HfMgY2O6 [R3] by r2SCAN meta-GGA -> unit-cell volume (hexagonal axes, Z = 3) 380.7 Å³, volume per atom 12.69 Å³
Mo3C2P [R32] by OFR2 -> unit-cell volume (hexagonal axes) 211.3 Å³, number of atoms in the cell 18
Ni3BiO6 [R-3] by r2SCAN+U+rVV10 -> unit-cell volume (hexagonal axes) 637.2 Å³, number of atoms in the cell 60, volume per atom 10.62 Å³
NaCdZn2GaSe4S [P212121] by r2SCAN meta-GGA -> unit-cell volume 949.6 Å³, number of atoms in the cell 40
MoW3 [P21/m] by EAM (force field) -> unit-cell volume (8 atoms) 127.0 Å³
YAgPd6O8 [Pm-3] by r2SCAN meta-GGA -> unit-cell volume (16 atoms) 192.6 Å³, volume per atom 12.04 Å³
CrInCa3O6 [R-3c] by PBE+U -> unit-cell volume (hexagonal axes) 836.9 Å³, number of atoms in the cell 66
HfTl2F6 [P-62m] by HSE06 hybrid DFT -> unit-cell volume 141.2 Å³, number of atoms in the cell 9, volume per atom 15.69 Å³